DFT results

1. ordered RbYbSb₀.₅As₀.₅ in P4mm: r²SCAN+rVV10 cell volume V (6 atoms) 219.1 Å³
2. Ag₅Si₃ in C2/m: PET-OMAD-S (machine-learned potential) unit cell volume 266.2 Å³, number of formula units Z 2, volume per atom 16.64 Å³